Calculated properties

trigonal Mg3I5Cl (space group P31m, trigonal) / rev-vdW-DF2 / unit cell volume (9 atoms): 293.9 Å³
rhombohedral CoAgS2 (space group R-3m, rhombohedral) / r²SCAN+rVV10 / unit-cell volume (hexagonal axes): 203.0 Å³ / number of atoms in the cell: 12 / volume per atom: 16.92 Å³
orthorhombic ordered Si0.75Ge0.25O2 (space group Cmmm, orthorhombic) / rigid-ion Morse (force field) / conventional cell volume: 206.7 Å³ / number of atoms in the cell: 24
LaTi6O12 (space group C2/m) / r²SCAN / volume of the unit cell (76 atoms): 871.7 Å³
rhombohedral Cr3Mo3Ge2 (space group R32, rhombohedral) / r²SCAN / volume of the unit cell (hexagonal axes, 24 atoms): 323.8 Å³
zinc-blende BP / GFN1-xTB (tight binding) / unit cell volume: 95.75 Å³ / number of formula units Z: 4
half-Heusler MgPdSb (space group F-43m) / GGA-PBEsol / unit cell volume (12 atoms): 246.1 Å³
calomel (HgCl) / rev-vdW-DF2 / conventional cell volume (8 atoms): 220.5 Å³